orthorhombic RbNa₂BO₃ in Pmmn, point defect F(O), Wyckoff site 2b, x = 0.25, y = 0.75, z = 0.96
functional: HSE06
(+/0) level relative to the valence band maximum: 4.21 eV
(+/0) level's depth below the conduction band minimum: 0.64 eV
(0/-) level relative to the valence band maximum: 4.52 eV
(0/-) level's depth below the conduction band minimum: 0.33 eV

R-3m PtCoO2(0001) on Amm2 BaTiO3(100), fit 2
functional: r2SCAN+rVV10 with HSE06 band edges
remark: this method failed a lab check: a barrier's change between two metals on one substrate
barrier height Φ_Bn: 0.173 eV
barrier height Φ_Bp: 3.34 eV

211 MAX phase Zr₂AlC
functional: r2SCAN
bare plasma frequency ω_pl: 3.89 eV
root-mean-square Fermi velocity: 5.88 ×10⁵ m/s
product of resistivity and mean free path: 19.5 ×10⁻¹⁶ Ω m²
lowest Drude plasma frequency: 1.91 eV
largest principal plasma frequency: 4.57 eV
ρ_0λ along the best axis: 14.5 ×10⁻¹⁶ Ω m²

orthorhombic Sc₂GaS in Cmcm
functional: r2SCAN+rVV10
thermal-conductivity-weighted median phonon mean free path at 300 K from r2SCAN BTE calculations: 53.9 nm
τ_4ph⁻¹/τ_tot⁻¹ for heat-carrying modes (r2SCAN-BTE, T = 300 K): 10.2 %

tetragonal In₄SbTe₃ in I4/mmm
functional: Eliashberg theory (on r2SCAN's linear response, with PBEsol's spin-orbit correction)
electronic heat capacity coefficient calculated with r2SCAN, after any correction for spin-orbit interaction: 9.25 mJ/(mol K²)
T_c (anisotropic Eliashberg, r2SCAN, any SOC correction included): 0.9 K
λ_e-ph: 0.52
superconducting transition temperature from isotropic Eliashberg theory: 0.9 K
r2SCAN London penetration depth λ_L in the clean limit, including any SOC correction: 40 nm
intrinsic coherence length ξ_0 (r²SCAN, SOC-corrected where applicable): 1184 nm
expt.: In4SbTe3 (NaCl type, Fm-3m): superconducting temperature = 1.5 K

příbramite (copper antimony diselenide) in Pnma, point defect Mg(Cu), growth conditions giving the lowest defect formation energy
functional: r2SCAN+rVV10 with HSE06 band edges
ΔE_f(q = +1) with the Fermi energy at the VBM: 0.13 eV
ΔE_f(q = 0) with the Fermi energy at the VBM: 1.33 eV

monoclinic HgWO₄ (mercury tungstate) in C2/c, (111) facet, outermost layer O, subsurface O and O
functional: r2SCAN
Δz of surface O (positive away from the slab center): 0.07 angstrom

tetragonal Ir₄Co in I4/m
functional: HSE06
electronic density of states near the Fermi level (within about 0.2 eV): 0.484 states/eV per atom
spin polarization near E_F: -7.61 %
maximum spin magnetic moment on a single atom: 2.287 μB

orthorhombic Ti₂Ge₃Si in C222₁, for T = 300 K
functional: r2SCAN
remark: metallic, and in good metals electrons carry most of the heat; the lattice part leaves out scattering by electrons, so may be too high
electronic part of the thermal conductivity at 300 K derived from the electrical resistivity via the W–F law: 53 W/(m·K)
phonon thermal conductivity: 8.1 W/(m·K)
κ_lat without phonon-isotope scattering: 8.4 W/(m·K)
κ_ph with boundary scattering for 100 nm grains: 4.3 W/(m·K)
lattice contribution to the thermal diffusivity: 3.3 mm²/s
C_V/V: 2.47 MJ/(m³ K)
heat-capacity-weighted anharmonic linewidth-to-frequency ratio in percent: 0.94

otavite (cadmium carbonate)
functional: r2SCAN
ratio of bulk modulus to shear modulus: 2.96
v_l: 5.57 km s⁻¹
sound velocity v_T (shear mode): 2.69 km s⁻¹
Debye sound velocity v_D: 3.02 km s⁻¹
Debye temperature: 398 K
κ_min: 1.2 W/(m·K)

clinopyroxene CaMgGe₂O₆, point defect V(Ge)
functional: r2SCAN with HSE06 band edges
(-/2-) level relative to the valence band maximum: 3.31 eV
(-/2-) level's depth below the conduction band minimum: 1.86 eV
(2-/3-) level relative to the valence band maximum: 3.38 eV
(2-/3-) level's depth below the conduction band minimum: 1.79 eV
(3-/4-) level relative to the valence band maximum: 3.56 eV
(3-/4-) level's depth below the conduction band minimum: 1.61 eV

VN on top of GaN (0001̄)
functional: r2SCAN with HSE06 band edges
remark: this method failed its lab check
barrier height Φ_Bn: 0.85 eV
barrier height Φ_Bp: 2.31 eV

C5H2S4 in P212121
functional: r2SCAN+rVV10
energy separation between the two highest valence bands: 0.00 eV

hexagonal Cs₃In₂Br₉(101̄1) surface in P6₃/mmc, outermost layer Br (out of CsBr), subsurface Cs (out of CsBr) and Cs₂Br₆, from the bulk band edges
functional: r2SCAN+rVV10
valence band maximum below the vacuum level: 6.45 eV

Ru2MoCrN4 in P-6m2
functional: HSE06
heat of formation: 0.27 eV atom⁻¹

NbMnB4 in Pbam
functional: r2SCAN
bare plasma frequency ω_pl: 2.61 eV
root-mean-square Fermi velocity: 2.69 ×10⁵ m/s
product of resistivity and mean free path: 20.8 ×10⁻¹⁶ Ω m²
lowest Drude plasma frequency: 2.31 eV
largest principal plasma frequency: 2.81 eV
ρ_0λ along the best axis: 18.8 ×10⁻¹⁶ Ω m²